Calculated properties

CaAg2P2 (I4/mmm) by r2SCAN meta-GGA → energy above the ground-state hull 123 meV per atom, cohesive energy of the solid 3.37 eV per atom, electronic density of states at the Fermi level N(E_F) 0.38 per eV per atom, band-structure Sommerfeld coefficient γ_band 4.50 mJ/(mol K²), density ρ 5.53 g cm⁻³
Sc6Mn2Zn (Immm, no. 71) by r2SCAN meta-GGA → energy above the ground-state hull 77 meV per atom, cohesive energy of the solid 3.63 eV per atom, electronic density of states at the Fermi level N(E_F) 0.91 per eV per atom, band-structure Sommerfeld coefficient γ_band 19.26 mJ/(mol K²), density ρ 3.91 g cm⁻³